| compound | symmetry | method | volume per atom [Å³ per atom] |
|---|---|---|---|
| InIrSe3 | C2 | r2SCAN+rVV10 | 23.6 |